Calculated properties

compound, space group, method, rms displacement of H along the a axis at 298 K [Å], rms vibrational amplitude of H in the b direction at 298 K [Å], rms vibrational amplitude of hydrogen in the c direction at 298 K [Å]
KB3H8, P21/m, DFT (r2SCAN), 0.271, 0.250, 0.264